Simulation summary

## Co2Pt7 (P-31m)
DFT (PBEsol) results
total spin moment: 6.11 μB per formula unit